First-principles data

Crystal	Space group	Functional	Result
CoMgRuV	F$\bar{4}$3m	r2SCAN meta-GGA	shear modulus 95.2 GPa; Young's modulus 239 GPa; Poisson ratio 0.26; density 7.53 g/cm³; hydrostatic bulk modulus 165 GPa; universal anisotropy index 0.01
CsF$_4$IO	Pnma	r2SCAN meta-GGA	shear modulus 6 GPa; Young's modulus 16 GPa
Bi$_6$CaO$_{20}$V$_4$	P$\bar{1}$	r2SCAN meta-GGA	shear modulus 31.1 GPa; Young's modulus 77.6 GPa; Poisson ratio 0.25; density 6.64 g/cm³; hydrostatic bulk modulus 48.8 GPa; universal anisotropy index 1.7
Al$_3$Hf$_4$	P6/mmm	r2SCAN meta-GGA	shear modulus 99 GPa; Young's modulus 233 GPa